[DFT (PBEsol)] WRe4C3 [P-6m2], dilute Cu solute: Cu solution enthalpy = 2.79 eV, solution enthalpy ΔH_sol of Cu at the solid solubility limit = 2.79 eV, volume change per Cu solute atom = -1.1 Å3, ΔH_sol(saturation) − ΔH_sol(elemental reference) = 0.00 eV